Au2ZnGa2 in P-3m1 / r²SCAN / interband ε2 (3 eV) 16 / interband ε2 (5 eV) 3.3